formula, space group, case, functional, percentage of hole resistivity due to acoustic phonon scattering (rounded to the nearest 5%) [%], hole density-of-states effective mass (HSE06 bands) [m_0]
AlGaSeTe, P6₃mc, carriers: holes, "PBEsol, with HSE06's band energies", 20, 1.13